Calculated properties

Q: What does r2SCAN+U, an upper bound give for monoclinic MoO<sub>3</sub> (C2)?
A: The potential well depth ΔE of the polar state is 24.8 meV/atom.